DFT results

Q: What does r2SCAN give for CaAu2Sn2 (space group P4/nmm)?
A: The perceptual lightness L* is 76, the a* value is -2, the b* coordinate in CIELAB colour space is -1 and the chroma in the CIE L*a*b* colour space is 2.